Mo1 N2 Zr1 (Pnma)
functional: r²SCAN
elongation of the equilibrium shape: 1.05
flatness of the equilibrium shape: 1.02
share of the equilibrium shape on its main form of face: 30 %
mean surface energy of the equilibrium shape: 2.065 J/m²
formation energy of a 5 nm particle: -1.104 eV per atom
sphericity of the equilibrium shape: 0.95

Cu3 Mn1 (Pm3̄m)
functional: r²SCAN
elongation of the equilibrium shape: 1
flatness of the equilibrium shape: 1
mean surface energy of the equilibrium shape: 1.52 J/m²
formation energy of a 5 nm particle: 0.157 eV per atom
sphericity of the equilibrium shape: 0.94